ScZrN2 (I41/amd), interstitial H | revTPSS (remark: in a cell of 16 atoms) | binding energy of one added H atom -1.53 eV | volume that one added H atom takes up 3.2 Å³
Fe2GeSi (P4/mmm), interstitial H | GGA-PBEsol | binding energy of one added H atom -1.36 eV | volume that one added H atom takes up 4.2 Å³ | change of the cell's net moment with one H atom added 0.59 μB